{"formula": "Zr₂Ni₂InBi", "sg": "No. 122", "xc": "r2SCAN with spin–orbit coupling", "remark": "The undoped crystal's own electrons and holes change the coefficient by 10 μV/K or more up to 10¹⁹ per cm³ at 600 K and up to 10²⁰ at 900 K, and the second set's often at heavier doping and lower temperature too. Those values, of which some even have their sign reversed, hang on the gap, and on giving electrons and holes the same relaxation time. HSE06 gives these bands a gap of 0.50 eV", "undoped conductivity over relaxation time (a, 300 K) [×10¹⁸ per Ω m s]": 0.00019, "undoped conductivity over relaxation time (a, 600 K) [×10¹⁸ per Ω m s]": 0.093, "undoped conductivity over relaxation time (a, 900 K) [×10¹⁸ per Ω m s]": 0.94, "undoped conductivity over relaxation time (c, 300 K) [×10¹⁸ per Ω m s]": 0.00019, "undoped conductivity over relaxation time (c, 600 K) [×10¹⁸ per Ω m s]": 0.090, "undoped conductivity over relaxation time (c, 900 K) [×10¹⁸ per Ω m s]": 0.85}
{"formula": "Y₄CuO₇", "sg": "No. 12", "xc": "r²SCAN", "electrons per atom (filled shells, Y 4d)": 1.2, "band centre from the valence band top (filled shells, Y 4d) [eV]": -3.30, "electrons per atom (filled shells, Cu 3d)": 9.2, "band centre from the valence band top (filled shells, Cu 3d) [eV]": -2.89, "electrons per atom (filled shells, O 2p)": 5.0, "band centre from the valence band top (filled shells, O 2p) [eV]": -2.77}
{"formula": "caesium nickel fluoride", "sg": "No. 221", "xc": "PBEsol+DMFT", "remark": "not the ground state", "largest lasting moment of a d shell in the paramagnet [μB]": 1.944, "largest instantaneous moment of a d shell [μB]": 1.958}
{"formula": "magnesium metaphosphate", "sg": "No. 15", "case": "fluorine incorporated on the oxygen sublattice, Wyckoff position 8f (0.03, 0.38, 0.4)", "xc": "r2SCAN with HSE06 band edges", "transition level above valence band (+1/-1) [eV]": 4.94, "transition level below conduction band (+1/-1) [eV]": 2.80}
{"formula": "Na₆CoSe₄", "sg": "No. 186", "xc": "r²SCAN", "electron mass (in the ab plane) [m_e]": 5.2, "electron mass (along c) [m_e]": 27}
{"formula": "BaZn₂Sn₂", "sg": "No. 139", "measured": "BaZn2Sn2 (CaBe2Ge2 type, P4/nmm): density 6.63 g/cm³ (measured density)", "xc": "r²SCAN", "shear modulus [GPa]": 26.6, "Young's modulus [GPa]": 67.9, "Poisson ratio": 0.27, "density [g/cm³]": 6.59, "hydrostatic bulk modulus [GPa]": 50.0, "universal anisotropy index": 0.42}
{"formula": "Mg₄Ta₂Pd₃Pt₃", "sg": "No. 51", "case": "(2+2) SL", "xc": "r²SCAN", "density [g/cm³]": 12.00, "mean distance to the nearest neighbour [Å]": 2.740, "mean distance from Pt to its 12 nearest neighbours [Å]": 2.819, "mean distance from Pd to its 12 nearest neighbours [Å]": 2.822}
{"formula": "Ba₄Co₃NbO₁₂", "sg": "No. 1", "xc": "r2SCAN+U", "volume [Å³ per atom]": 12.9}
{"formula": "NiCoMnF₆", "sg": "No. 102", "case": "T/K = 300", "xc": "r2SCAN+U", "lattice thermal conductivity within one 100 nm grain (a) [W/(m K)]": 5.3, "lattice thermal conductivity within one 100 nm grain (b) [W/(m K)]": 5.3, "lattice thermal conductivity within one 100 nm grain (c) [W/(m K)]": 7.0}
{"formula": "C₂₆H₂₂Bi₂Br₆S₄", "sg": "No. 2", "xc": "r2SCAN+rVV10", "mean Bader basin volume (C) [Å³]": 11.0, "mean Bader basin volume (Bi) [Å³]": 22.0, "mean Bader basin volume (H) [Å³]": 6.7, "mean Bader basin volume (S) [Å³]": 21.9, "mean Bader basin volume (Br) [Å³]": 39.2}
{"formula": "EuCo₂Ga₃", "sg": "No. 63", "xc": "r²SCAN", "electrons per atom (filled shells, Eu 5d)": 1.8, "band centre from the Fermi level (filled shells, Eu 5d) [eV]": -2.96, "electrons per atom (filled shells, Eu 4f)": 6.8, "band centre from the Fermi level (filled shells, Eu 4f) [eV]": -0.35, "electrons per atom (filled shells, Co 3d)": 7.8, "band centre from the Fermi level (filled shells, Co 3d) [eV]": -2.29}
{"formula": "elemental silicon", "case": "carbon–bismuth defect pair (Cᵢ–Bi_Si)", "xc": "HSE06", "remark": "the host may rearrange around Bi_Si–C_i(-1)", "binding energy (positive if they attract) (Bi_Si(0) + C_i(-1) → Bi_Si–C_i(-1)) [eV]": 1.14}
{"formula": "TaMoVCrC₂", "sg": "No. 99", "xc": "HSE06", "lowest optical phonon at the zone centre (negative if imaginary) [cm⁻¹]": 152.0}
{"formula": "Cu2MgSiSe3S", "sg": "Cm", "case": "electrons", "xc": "HSE06 with spin–orbit coupling", "highest power factor over relaxation time (300 K) [×10¹⁰ W/(m K² s)]": 2.6, "highest power factor over relaxation time (600 K) [×10¹⁰ W/(m K² s)]": 12, "highest power factor over relaxation time (900 K) [×10¹⁰ W/(m K² s)]": 30}
{"formula": "V₅Al", "sg": "No. 65", "xc": "r2SCAN+D3(BJ)-ATM", "volume [Å³ per atom]": 13.4}
{"formula": "AgGaS₂(101) grown on BaF₂(110)", "xc": "r2SCAN+rVV10 with HSE06 band edges", "valence offset (film less substrate) [eV]": 3.39, "conduction offset (film less substrate) [eV]": -3.17}
{"formula": "LaIr₂SnSb", "sg": "No. 67", "case": "indium incorporated on the tin sublattice, 1 of 6 replaced", "xc": "PBEsol", "substitution energy [eV]": 0.42}
{"formula": "AgBiSn₂S₄", "sg": "No. 10", "xc": "r²SCAN", "volume [Å³ per atom]": 23.3}
{"formula": "Sc₄TiSb₅", "case": "(001) thin film, thickness ≈ 14 Å, indexed as {100} in the underlying cubic cell, La substituted for the outermost Sc", "xc": "PBEsol", "density of states within about 0.2 eV of the Fermi level [states/eV per atom]": 0.450}
{"formula": "Heusler Co2FeGe", "sg": "Fm-3m", "case": "(110) surface, ending in Co2FeGe over Co2FeGe", "xc": "r²SCAN", "work function [eV]": 4.74}
{"formula": "Sb substituting for Ge or Si at the NiSi₀.₅Ge₀.₅(10-1)/Si₀.₅Ge₀.₅(111) interface", "case": "1.88×10¹⁴ atoms/cm²", "xc": "r²SCAN", "remark": "a nearly equal site gives another shift; an idealized interface; this method failed its lab check", "segregation energy (from the interior of Si0.5Ge0.5) [eV]": -0.94, "segregation energy (from the interior of NiSi0.5Ge0.5) [eV]": -0.53, "partition energy (inside NiSi0.5Ge0.5 less inside Si0.5Ge0.5) [eV]": -0.40, "shift of the electron barrier (doped less clean) [eV]": -0.05}
{"formula": "Ta3Mo4", "case": "(001) film, about 11 Å thick ({100} on the underlying cubic axes), with W for the outermost Mo", "xc": "HSE06", "calculated band gap [eV]": 0.00}
{"formula": "P4/mcc NbTe4(100) on P-4m2 AlInAs2(100) [zincblende (110)]", "xc": "r2SCAN+rVV10", "remark": "this method failed a lab check: work of separation", "work of separation [J/m²]": 0.44}
{"formula": "Cu₃Ag", "sg": "No. 12", "xc": "r²SCAN", "mean interband ε2 from 800 to 2500 nm": 5.6}